| Formula | Symmetry | Theory | in-plane hole effective mass m*h,∥ [m₀] | Density of states effective mass of holes [m₀] | Effective density of states in the valence band at 300 K [cm⁻³] | Energy separation to the next valence band of the same spin [eV] | ΔE to VB top of opposite spin [eV] |
|---|---|---|---|---|---|---|---|
| CoMn5O12 | C2/m | r²SCAN+U+rVV10 | 3.7 | 12 | 1.1e+21 | 0.00 | 0.14 |
| CaCo2Mn4O12 | P1 | r²SCAN+U+rVV10 | 3.0 | 10 | 8e+20 | 0.26 | 0.45 |